hexagonal ScIr2Al3 intermetallic (space group P6/mmm, no. 191) / LAK / volume of the conventional unit cell (Z = 1) 98.52 Å³ / volume per atom 16.42 Å³
tetragonal TiRh5Ni2 intermetallic (space group I4/mmm, no. 139) / r2SCAN meta-GGA / unit cell volume 210.2 Å³ / number of atoms in the cell 16
tetragonal TiGa2Al3 intermetallic (space group P-4m2, no. 115) / SevenNet-0 (machine-learned potential) / unit cell volume (6 atoms) 101.3 Å³ / volume per atom 16.88 Å³
LiB6S3 (space group C2/m) / GGA-PBE / unit cell volume 459.2 Å³ / number of atoms in the cell 40